Computed values

crystal & space group & case & theory & result \\
\hline
WZnN$_{2}$ & P6$_{3}$/mmc & temperature: 600 K & DFT-r2SCAN & lattice thermal conductivity along the a axis 9.0 W/m-K; lattice thermal conductivity along the b axis 9.0 W/m-K; lattice part of the thermal conductivity along c 3.4 W/m-K \\
Ba$_{2}$YbB$_{2}$O$_{6}$Cl & P2$_{1}$/m & temperature: 300 K & DFT-r2SCAN & lattice thermal conductivity 1.6 W/m-K; k$_{L}$ (no isotope scattering) 1.6 W/m-K; lattice thermal conductivity at a grain size of 100 nm 1.3 W/m-K; phonon thermal diffusivity 0.85 mm²/s; constant-volume volumetric heat capacity ρc_v 1.90 MJ/(m³ K); heat-capacity-weighted mean anharmonic linewidth relative to frequency (%) 3.3 \\
wurtzite GaAs & P6$_{3}$mc & temperature: 600 K & DFT-r2SCAN & lattice thermal conductivity 17 W/m-K; k$_{L}$ (no isotope scattering) 17 W/m-K; lattice thermal conductivity at a grain size of 100 nm 8.9 W/m-K; phonon thermal diffusivity 9.3 mm²/s; constant-volume volumetric heat capacity ρc_v 1.79 MJ/(m³ K); heat-capacity-weighted mean anharmonic linewidth relative to frequency (%) 1.2 \\
PtP$_{2}$S$_{6}$ & C2 & temperature: 300 K & r²SCAN+rVV10 & lattice thermal conductivity 11 W/m-K; k$_{L}$ (no isotope scattering) 11 W/m-K; lattice thermal conductivity at a grain size of 100 nm 4.9 W/m-K; phonon thermal diffusivity 6.8 mm²/s; constant-volume volumetric heat capacity ρc_v 1.67 MJ/(m³ K); heat-capacity-weighted mean anharmonic linewidth relative to frequency (%) 0.62 \\
SrZnSb & C2/m & at 600 K & r²SCAN+rVV10 & lattice thermal conductivity 1.2 W/m-K; k$_{L}$ (no isotope scattering) 1.2 W/m-K; lattice thermal conductivity at a grain size of 100 nm 0.95 W/m-K; phonon thermal diffusivity 0.83 mm²/s; constant-volume volumetric heat capacity ρc_v 1.41 MJ/(m³ K); heat-capacity-weighted mean anharmonic linewidth relative to frequency (%) 5.0 \\
Na$_{5}$PuO$_{6}$ & C2/m & 300 K & DFT-r2SCAN & lattice thermal conductivity 2.5 W/m-K; k$_{L}$ (no isotope scattering) 2.5 W/m-K; lattice thermal conductivity at a grain size of 100 nm 2.0 W/m-K; phonon thermal diffusivity 0.93 mm²/s; constant-volume volumetric heat capacity ρc_v 2.71 MJ/(m³ K); heat-capacity-weighted mean anharmonic linewidth relative to frequency (%) 5.3 \\
BaNd$_{2}$CuO$_{5}$ & P4/mbm & 300 K & DFT-r2SCAN & lattice thermal conductivity along the a axis 3.7 W/m-K; lattice thermal conductivity along the b axis 3.7 W/m-K; lattice part of the thermal conductivity along c 3.9 W/m-K \\
Y$_{2}$OS$_{2}$ & P2$_{1}$/c & temperature: 300 K & DFT-r2SCAN & lattice thermal conductivity along the a axis 3.5 W/m-K; lattice thermal conductivity along the b axis 4.6 W/m-K; lattice part of the thermal conductivity along c 3.8 W/m-K \\
CoVO3 & P-1 & at 600 K & r²SCAN+U & lattice thermal conductivity along the a axis 5.2 W/m-K; lattice thermal conductivity along the b axis 4.9 W/m-K; lattice part of the thermal conductivity along c 4.5 W/m-K \\
SnCd$_{2}$GeAs$_{4}$ & I-4 & temperature: 300 K & r²SCAN+rVV10 & lattice thermal conductivity along the a axis 7.0 W/m-K; lattice thermal conductivity along the b axis 7.0 W/m-K; lattice part of the thermal conductivity along c 6.7 W/m-K \\
Ag$_{2}$SrO$_{4}$ & I4$_{1}$/a & temperature: 600 K & DFT-r2SCAN & lattice thermal conductivity 6.6 W/m-K; k$_{L}$ (no isotope scattering) 6.6 W/m-K; lattice thermal conductivity at a grain size of 100 nm 4.7 W/m-K; phonon thermal diffusivity 2.3 mm²/s; constant-volume volumetric heat capacity ρc_v 2.83 MJ/(m³ K); heat-capacity-weighted mean anharmonic linewidth relative to frequency (%) 2.6 \\
ErNaO$_{2}$ & R-3m & temperature: 300 K & DFT-r2SCAN & lattice thermal conductivity along the a axis 13 W/m-K; lattice thermal conductivity along the b axis 13 W/m-K; lattice part of the thermal conductivity along c 4.4 W/m-K \\
Mo(PO$_{4}$)F & C2/m & 600 K & r²SCAN+U & lattice thermal conductivity along the a axis 2.1 W/m-K; lattice thermal conductivity along the b axis 3.4 W/m-K; lattice part of the thermal conductivity along c 2.0 W/m-K \\
Mn$_{4}$Y$_{8}$Ba$_{5}$O$_{21}$ & I4/m & temperature: 600 K & r²SCAN+U & lattice thermal conductivity 1.8 W/m-K; k$_{L}$ (no isotope scattering) 1.8 W/m-K; lattice thermal conductivity at a grain size of 100 nm 1.6 W/m-K; phonon thermal diffusivity 0.65 mm²/s; constant-volume volumetric heat capacity ρc_v 2.72 MJ/(m³ K); heat-capacity-weighted mean anharmonic linewidth relative to frequency (%) 6.5 \\
RuSrBa$_{2}$O$_{6}$ & I4/m & temperature: 300 K & DFT-r2SCAN & lattice thermal conductivity along the a axis 1.0 W/m-K; lattice thermal conductivity along the b axis 1.0 W/m-K; lattice part of the thermal conductivity along c 1.0 W/m-K \\
PrAsO$_{4}$ & I4$_{1}$/a & temperature: 300 K & DFT-r2SCAN & lattice thermal conductivity 8.3 W/m-K; k$_{L}$ (no isotope scattering) 8.3 W/m-K; lattice thermal conductivity at a grain size of 100 nm 5.4 W/m-K; phonon thermal diffusivity 3.5 mm²/s; constant-volume volumetric heat capacity ρc_v 2.37 MJ/(m³ K); heat-capacity-weighted mean anharmonic linewidth relative to frequency (%) 1.2 \\